AM05 predicts that Al4TaC5 in I4/m, tetragonal (remark: doubtful: it includes the strain energy of another functional's geometry) has a formation energy of 0.3 eV per atom.
r²SCAN+rVV10 predicts that Na3PaTi2Te6 in C2/m has a formation energy of -1.0 eV per atom.
DFT-r2SCAN predicts that YCu5S4 in Immm, orthorhombic has a computed band gap of 0.5 eV.
AM05 gives PbHgZnTe3 in I4mm, tetragonal (1 GPa) a density of states within about 0.2 eV of the Fermi level of 0.488 states/eV per atom.
r²SCAN+rVV10 predicts that Cs3OCl in Pnma, orthorhombic has a highest phonon frequency of 325 cm-1, a highest longitudinal phonon frequency at gamma of 325 cm-1, a mean phonon frequency of 100 cm-1, a Debye temperature of the mean phonon frequency of 191 K, a widest phonon gap of 0 cm-1 and a zero point energy of 18.6 meV/atom.
r²SCAN+U gives U2O2Cl5 in Cmmm an electron density of states mass of 7.6 m_e, an effective density of conduction states at 300 K of 5.2e+20 per cm³, a distance to the next conduction band of its spin of 0.94 eV, a hole mass of 4.2 m_e, a hole density of states mass of 8.7 m_e and an effective density of valence states at 300 K of 6.5e+20 per cm³.
HISS predicts that ordered MnSe0.5Te0.5 in P3m1, trigonal (using the Cd2SeTe cell parameters) has a bulk modulus of 36 GPa.
DFT-r2SCAN predicts that TiRh2Zn in Fm-3m has a shear modulus of 96.3 GPa, a Young's modulus of 251 GPa, a Poisson ratio of 0.30, a density of 9.59 g/cm³, a hydrostatic bulk modulus of 214 GPa and a universal anisotropy index of 0.09.
r²SCAN+rVV10 shifted to the HSE06 gap predicts that InSn2SbSe5 in Cmc21, orthorhombic has a computed onset above band gap of 0.19 eV, an onset of direct absorption at 10 per μm of 1.79 eV, a direct absorption at 589 nm of 36 per μm and an efficiency of an ideal solar cell 0.5 μm thick by direct absorption of 27.3 %.
r²SCAN+U shifted to the HSE06 gap predicts that LaCrSnO6 in P-31c has a refractive index at long wavelengths of 2.33, an electronic permittivity of 5.43, a refractive index at 589 nm of 3.23, a birefringence at long wavelengths of 0.038, a birefringence at 589 nm of 0.267 and an onset of direct absorption at 1 per μm of 2.08 eV.
DFT-r2SCAN predicts that LaCu3P2 in C2/m, monoclinic has a mean Bader basin volume (La) of 21.2 Å³, a mean Bader basin volume (Cu) of 12.4 Å³ and a mean Bader basin volume (P) of 20.1 Å³.
DFT-r2SCAN predicts that YCuSnS3 in Ama2, orthorhombic has a largest longitudinal e of 1.08 C/m², a largest longitudinal d of 12.3 pC/N, a largest shear d of 16.5 pC/N, a size of hydrostatic d of 14.6 pC/N, a largest longitudinal g of 78.1 mV m/N and a largest thickness coupling k2 of 8.8 %.
DFT-r2SCAN gives ScIrGe in P4/nmm, tetragonal a resistivity times mean free path along worst axis of 35.2 ×10⁻¹⁶ Ω m².
r²SCAN+rVV10 gives ordered CdSe0.2S0.8(210) surface in I-4, tetragonal a surface ionization energy of 6.2 eV.
r²SCAN with HSE06 band edges predicts that Sn_Bi in TbBi2O4Br in P4/mmm, tetragonal has a zero phonon line (hole capture at charge -1) of 1.61 eV, a relaxation energy (hole capture at charge -1) of 0.81 eV, a mean phonon energy (hole capture at charge -1) of 41 meV, a lower bound on the Huang Rhys factor (hole capture at charge -1) of 19.7, a classical barrier to nonradiative capture (hole capture at charge -1) of 0.20 eV and an emission peak if radiative (hole capture at charge -1) of 0.80 eV.
DFT-r2SCAN predicts that TaNb4B6 in Cmmm has a nearest neighbours (B–B) of 1.80 Å, a nearest neighbours (Nb–B) of 2.37 Å and a nearest neighbours (Ta–B) of 2.45 Å.
DFT-r2SCAN gives V5Mo4Au in P4/mmm, tetragonal a magnetisation of 0.16 T and a spin polarisation at Fermi level of 21 %.
HLE17 gives Mg3Ge2CN6 in C2/m, monoclinic a hole mass (harmonic mean over directions) of 1.133 m_e.
DFT-r2SCAN predicts that LaTaN3 in P1, triclinic has a cohesive energy with spin-orbit coupling of 6.51 eV/atom.
r²SCAN+rVV10 gives K3Ru2Br9 in P63/m, hexagonal a mean Bader charge (K) of 0.86 e, a mean Bader charge (Ru) of 0.86 e and a mean Bader charge (Br) of -0.48 e.
r²SCAN+rVV10 shifted to the HSE06 gap predicts that Ge3Sb2O9 in P63/m, hexagonal has an onset of direct absorption at 1 per μm of 5.18 eV, a computed onset above band gap of 0.71 eV, an onset of direct absorption at 10 per μm of 5.47 eV, a direct absorption at 589 nm of 0.00 per μm and an efficiency of an ideal solar cell 0.5 μm thick by direct absorption of 0.0 %.
r²SCAN+rVV10 gives Na8UO6 in R-3, rhombohedral (at a temperature of 600 K) a lattice thermal conductivity within one 100 nm grain (a) of 2.2 W/(m K), a lattice thermal conductivity within one 100 nm grain (b) of 2.2 W/(m K) and a lattice thermal conductivity within one 100 nm grain (c) of 0.66 W/(m K).
DFT-r2SCAN predicts that the 119Sn Mössbauer spectrum of Sr2PdPt3Sn4 in P-4m2 has a mean isomer shift against CaSnO3 or SnO2 of 1.72 mm/s.
DFT-r2SCAN gives Fr2NpO4 in I4/mmm, tetragonal a magnetic moment of 0.0 μB per atom.